We ran DFT-r2SCAN on hexagonal NiCoP and found that its theoretical energy gap is 0.00 eV.
We ran DFT-HSE06 on Rb<sub>2</sub>AsF<sub>5</sub> (Cmcm, #63) and found that its theoretical energy gap is 6.63 eV.
When FeLuLiH<sub>6</sub> (F-43m, #216) is calculated with DFT-HSE06, the theoretical energy gap is 4.03 eV.
We ran r²SCAN+rVV10 on KN<sub>2</sub>H<sub>6</sub>Cl (C2/c, #15) and found that its theoretical energy gap is 5.08 eV.